tetragonal platinum titanium oxide PtTi2O6 (space group No. 136) was studied in DFT-r2SCAN, where its volume equals 10.6 A^3/atom. tetragonal intermetallic Zr2TiGa (space group No. 123) was studied in r²SCAN+D3(BJ)-ATM, where its volume equals 18.8 A^3/atom. Within DFT-r2SCAN, tetragonal intermetallic Ba2SrCaPt (space group No. 123) is found to have a volume of 47.4 A^3/atom. Within r²SCAN+rVV10, BeCdSn2As4 (space group I-42m) is found to have a volume of 24.7 A^3/atom.